DFT results

tetragonal BAlSb2 (P-4m2) was studied in PBE, where its unit cell volume (4 atoms) equals 96.25 Å³. Within PET-MAD-S 1.6 (machine-learned potential), monoclinic La2NSeF (C2/m) is found to have a unit cell volume of 443.7 Å³, a number of atoms in the cell of 20 and a volume per atom of 22.18 Å³. Zr5Si4 (R-3m) was studied in MACE-MPA-0 (machine-learned potential), where its unit cell volume (hexagonal axes) equals 543.7 Å³ and its number of atoms in the cell equals 27. Within PBEsol, rock-salt potassium iodide is found to have a unit cell volume of 343.8 Å³ and a number of formula units Z of 4. tetragonal nickel(II) sulfide (P4_2/m) was studied in r2SCAN, where its unit cell volume (16 atoms) equals 230.9 Å³. orthorhombic osmium sesquisilicide (Pbcn) was studied in PBEsol, where its unit cell volume equals 556.8 Å³, its number of formula units Z equals 8 and its volume per atom equals 13.92 Å³. Within HSE06, tetragonal silver tetrabromoaluminate (P-42c) is found to have a unit cell volume of 440.9 Å³ and a number of formula units Z of 2. tetragonal In3Au4Zn (P4/mmm) was studied in PET-MAD-S 1.6 (machine-learned potential), where its unit cell volume (Z = 1) equals 152.1 Å³. Within PBEsol, hexagonal niobium carbide (P6_3/mmc) is found to have a unit cell volume of 90.11 Å³ and a number of formula units Z of 4. Within r2SCAN, hexagonal Mg3RhIn3 (P6_3/mmc) is found to have a unit cell volume of 290.4 Å³ and a number of atoms in the cell of 14. hexagonal Zr5Ta (P-62m) was studied in r2SCAN+rVV10, where its unit cell volume equals 133.5 Å³ and its number of formula units Z equals 1. Within r2SCAN, FrPdH2 (Cmcm) is found to have a unit cell volume of 371.0 Å³ and a number of formula units Z of 4.